First-principles data

Formula  Space group  Functional  Result
RbYSnTe₃  P2₁/m, #11  r2SCAN+rVV10  volume of the conventional unit cell (12 atoms) 457.4 Å³
Au₂GeSe₃  Imm2, #44  AM05  unit cell volume 306.4 Å³; number of atoms in the cell 12
LiIn₂PaTe₄  P2/m, #10  r2SCAN+rVV10  volume of the conventional unit cell 254.5 Å³; number of formula units Z 1; volume per atom 31.81 Å³
NaSmMo2O8  I-4  DFT-HSE06  volume of the conventional unit cell (Z = 2) 316.3 Å³
Pd₂ZrSn  P6₃/mmc, #194  DFT-r2SCAN  unit cell volume (Z = 2) 148.5 Å³
Ta₅AgIn₄  P4/mmm, #123  DFT-r2SCAN  unit cell volume 189.5 Å³; number of atoms in the cell 10; volume per atom 18.95 Å³
Mg₃Si₂  P4/mbm, #127  DFT (LDA)  volume of the unit cell (10 atoms) 183.4 Å³
BaCu2O2  I41/amd  AM05  cell volume (20 atoms) 325.8 Å³
In₂GaP₂As  Imm2, #44  DFT-r2SCAN  volume of the conventional unit cell 296.2 Å³; number of formula units Z 2
CsGaH₃  C2/m, #12  DFT-r2SCAN  unit cell volume 459.0 Å³; number of formula units Z 4
NiIr₅  P6̄m2, #187  DFT-PBEsol  cell volume (6 atoms) 81.53 Å³; volume per atom 13.59 Å³
MgTlAsCl₆  P312, #149  DFT-r2SCAN  unit cell volume 260.2 Å³; number of atoms in the cell 9
SrZn₄Ge₃  P4/mmm, #123  DFT-PBEsol  volume of the conventional unit cell 151.2 Å³; number of atoms in the cell 8
YCoHfN₃  Pnma, #62  DFT-r2SCAN  unit cell volume 296.4 Å³; number of formula units Z 4; volume per atom 12.35 Å³
rock salt BaS  -  DFT-HSE06  unit cell volume 263.3 Å³; number of atoms in the cell 8
InGa2PBi2  I-4m2  DFT-PBEsol  unit cell volume 350.9 Å³; number of formula units Z 2; volume per atom 29.24 Å³